r2SCAN+rVV10 run on Cl4Cu2Fe [#121] finished: unit-cell volume (14 atoms) = 294.7 Å³, volume per atom = 21.05 Å³
GGA-PBEsol run on AlPSZn [#160] finished: cell volume V (hexagonal axes, 12 atoms) = 238.0 Å³
GGA-PBEsol run on FrO2Pt [#63] finished: unit-cell volume (Z = 4) = 406.4 Å³
r2SCAN+rVV10 run on Rb2Ag2ZrTeS3 [P1] finished: unit cell volume = 259.2 Å³, number of formula units Z = 1